{"formula": "Ag1 Be4 Cd3 P16 Sn8", "sg": "I-4", "xc": "r2SCAN", "volume of the conventional unit cell [Å³]": 1430, "number of formula units Z": 2}
{"formula": "strontium copper manganese oxide (Sr4Cu3MnO9)", "sg": "Pm-3n", "xc": "r2SCAN", "conventional cell volume [Å³]": 438.3, "number of formula units Z": 2}
{"formula": "intermetallic ThScSn", "sg": "P63/mmc", "xc": "r2SCAN", "volume of the unit cell (6 atoms) [Å³]": 156.4}
{"formula": "Al1 B1 P2", "sg": "P-6m2", "xc": "LDA", "unit-cell volume (16 atoms) [Å³]": 231.3, "volume per atom [Å³]": 14.46}